DFT results

Q: What does r²SCAN+rVV10 give for Cs$_3$Sb$_2$ in C2/c, monoclinic?
A: The energy above hull is 21 meV/atom, the cohesive energy is 2.19 eV/atom, the states at Fermi level is 0.62 per eV per atom, the unenhanced Sommerfeld coefficient is 7.30 mJ/(mol K²), the density is 4.44 g/cm³ and the formation energy with spin-orbit coupling is -0.610 eV/atom.